With an optimally tuned hybrid (PBE-based), we obtain for bismuthinite (bismuth trisulfide) a tuned SR EXX fraction of 19.3 % and a Wannier function spread (tuning orbital) of 3.13 Å².

Calculations on AgMgCl3 (space group R-3) with an optimally tuned hybrid (PBE-based) yield a tuned SR EXX fraction of 41.1 % and a Wannier function spread (tuning orbital) of 0.73 Å².

Calculations on Ba2Sb2O7 (space group Imma) with an optimally tuned hybrid (PBE-based) yield a tuned SR EXX fraction of 26.6 % and a Wannier function spread (tuning orbital) of 0.98 Å².

Calculations on ordered In0.25Ga0.75N (space group Cmc21) with an optimally tuned hybrid (PBE-based) yield a tuned SR EXX fraction of 19.3 % and a Wannier function spread (tuning orbital) of 2.06 Å².